DFT results

Calculations on monolayer Sb2Te3 on TiSe2 with r2SCAN+rVV10 yield an unrelaxed W_sep of 0.273 J/m2, a monolayer–substrate separation of 3.401 angstrom, a WF of the contact of 5.523 eV and a vacuum level with the sheet relative to that without it of -0.547 eV. Calculations on the ML WSSe (Se side down)/tantalum diselenide interface with r2SCAN+rVV10 yield an unrelaxed W_sep of 0.303 J/m2, a monolayer–substrate separation of 3.46 angstrom, a WF of the contact of 5.587 eV and a vacuum level with the sheet relative to that without it of 0.357 eV.